{"formula": "YCl2F", "sg": "Immm", "xc": "r2SCAN+rVV10", "volume [Å³/atom]": 24.4}